With r2SCAN meta-GGA, we obtain for Ba2LuRuO6 (space group Fm-3m) a vibrational free energy (50 K) of 54 meV/atom, a vibrational free energy (100 K) of 52 meV/atom, a vibrational free energy (200 K) of 39 meV/atom, a vibrational free energy (298 K) of 18 meV/atom, a vibrational free energy (600 K) of -86 meV/atom and a vibrational free energy (1000 K) of -280 meV/atom.
Calculations on rhombohedral strontium zirconium nitride SrZr3N4 (space group R-3m) with r2SCAN meta-GGA yield a nearest neighbours (Zr–N) of 2.23 Å and a nearest neighbours (Sr–N) of 2.62 Å.